Task: estimate the r2SCAN result for Sr2NH in Fd-3m.
Answer: energy above the ground-state hull 0.0 meV atom⁻¹, energy of cohesion 3.44 eV/atom and calculated density 4.02 g/cm³

Task: estimate the r2SCAN result for Ba2SrO3 in Immm.
Answer: energy above the ground-state hull 21 meV atom⁻¹, energy of cohesion 5.21 eV/atom and calculated density 5.71 g/cm³

Task: estimate the r²SCAN+U result for CaV3O7 in Pnma.
Answer: energy above the ground-state hull 1 meV atom⁻¹ and calculated density 3.53 g/cm³

Task: estimate the r²SCAN+U+rVV10 result for Rb2KNiBr6 in P21/c.
Answer: energy above the ground-state hull 98 meV atom⁻¹ and calculated density 3.81 g/cm³

Task: estimate the r²SCAN+U result for Co2Mn(PO4)2 in P21/c.
Answer: energy above the ground-state hull 0.0 meV atom⁻¹ and calculated density 3.63 g/cm³

Q: What does r²SCAN+rVV10 give for C8H5ClN2O in P21/c?
A: The energy above the ground-state hull is 277 meV atom⁻¹, the energy of cohesion is 5.26 eV/atom and the calculated density is 1.72 g/cm³.

Task: estimate the r²SCAN+rVV10 result for SbPO2Cl6 in P21/c.
Answer: energy above the ground-state hull 0.0 meV atom⁻¹, energy of cohesion 3.28 eV/atom, calculated density 2.70 g/cm³ and formation enthalpy with spin-orbit coupling -1.283 eV/atom

Task: estimate the r²SCAN+rVV10 result for CsCeGeTe3 in Cmcm.
Answer: energy above the ground-state hull 111 meV atom⁻¹, energy of cohesion 3.82 eV/atom, calculated density 5.09 g/cm³ and formation enthalpy with spin-orbit coupling -1.034 eV/atom

Task: estimate the r2SCAN result for K2OsF6 in P-3m1.
Answer: energy above the ground-state hull 0.0 meV atom⁻¹, energy of cohesion 4.20 eV/atom, calculated density 4.79 g/cm³ and formation enthalpy with spin-orbit coupling -2.519 eV/atom

Task: estimate the r²SCAN+rVV10 result for Cs3OF in P21/m.
Answer: energy above the ground-state hull 38 meV atom⁻¹, energy of cohesion 3.06 eV/atom and calculated density 4.84 g/cm³

Q: What does r2SCAN give for Li2PdP2O7 in Imma?
A: The energy above the ground-state hull is 7 meV atom⁻¹, the energy of cohesion is 4.97 eV/atom and the calculated density is 3.27 g/cm³.

Q: What does r2SCAN give for KLi2AsS4 in I-42m?
A: The energy above the ground-state hull is 0.0 meV atom⁻¹, the energy of cohesion is 3.34 eV/atom and the calculated density is 2.37 g/cm³.